DFT results

At the r2SCAN meta-GGA level, Pt15Zn4Sn (P4/mmm, #123) shows a distance to the convex hull of 4 meV atom⁻¹, a cohesion energy of 5.09 eV atom⁻¹, a total DOS at the Fermi energy of 0.80 per eV per atom, an unenhanced Sommerfeld coefficient γ of 37.6 mJ/(mol K²), a D_calc of 18.21 g/cm3 and a formation enthalpy with spin-orbit coupling of -0.340 eV atom⁻¹.

According to r2SCAN meta-GGA, SrRhPdGa2 (P4/nmm, #129) has a distance to the convex hull of 35 meV atom⁻¹, a cohesion energy of 4.14 eV atom⁻¹, a total DOS at the Fermi energy of 0.50 per eV per atom, an unenhanced Sommerfeld coefficient γ of 5.90 mJ/(mol K²) and a D_calc of 7.46 g/cm3.

At the r2SCAN meta-GGA level, Ba2GeSi3 (Fmmm, #69) shows a distance to the convex hull of 81 meV atom⁻¹, a cohesion energy of 4.08 eV atom⁻¹, a total DOS at the Fermi energy of 0.51 per eV per atom, an unenhanced Sommerfeld coefficient γ of 7.20 mJ/(mol K²) and a D_calc of 4.54 g/cm3.

At the r2SCAN meta-GGA level, Sc6Ni5Zn (Cmmm, #65) shows a distance to the convex hull of 12 meV atom⁻¹, a cohesion energy of 4.52 eV atom⁻¹, a total DOS at the Fermi energy of 0.65 per eV per atom, an unenhanced Sommerfeld coefficient γ of 18.5 mJ/(mol K²) and a D_calc of 5.43 g/cm3.

According to r2SCAN meta-GGA, CsRuOsO6 (Imma, #74) has a distance to the convex hull of 1 meV atom⁻¹, a cohesion energy of 4.90 eV atom⁻¹, a total DOS at the Fermi energy of 0.22 per eV per atom, an unenhanced Sommerfeld coefficient γ of 4.59 mJ/(mol K²), a D_calc of 6.61 g/cm3 and a formation enthalpy with spin-orbit coupling of -1.332 eV atom⁻¹.

According to r2SCAN meta-GGA, LaPd2B2C (I4/mmm, #139) has a distance to the convex hull of 29 meV atom⁻¹, a cohesion energy of 5.93 eV atom⁻¹, a total DOS at the Fermi energy of 0.32 per eV per atom, an unenhanced Sommerfeld coefficient γ of 4.56 mJ/(mol K²) and a D_calc of 7.93 g/cm3.

At the r2SCAN meta-GGA level, zinc germanium arsenide (ZnGeAs2) (R3m, #160) shows a distance to the convex hull of 72 meV atom⁻¹, a cohesion energy of 2.93 eV atom⁻¹, a total DOS at the Fermi energy of 0.12 per eV per atom, an unenhanced Sommerfeld coefficient γ of 1.12 mJ/(mol K²) and a D_calc of 5.25 g/cm3. Measurements on ZnGeAs2 (chalcopyrite, I-42d) find a density of 5.32 g/cm³.

According to r2SCAN meta-GGA, rock-salt mercury selenide (HgSe) has a distance to the convex hull of 144 meV atom⁻¹, a cohesion energy of 1.61 eV atom⁻¹, a total DOS at the Fermi energy of 0.59 per eV per atom, an unenhanced Sommerfeld coefficient γ of 2.78 mJ/(mol K²), a D_calc of 9.83 g/cm3 and a formation enthalpy with spin-orbit coupling of -0.119 eV atom⁻¹. Measurements on HgSe (F-43m) find a cohesive energy of 1.82 eV per atom (298 K). Measurements on HgSe (cubic, F-43m) find a density of 8.26 g/cm³ and a formation enthalpy of -59 kJ/mol.